Calculations on BeMnO$_{6}$Si$_{2}$ [C2/c, No. 15] with r²SCAN+U yield a spacing between the uppermost valence band and the next one of like spin of 0.00 eV.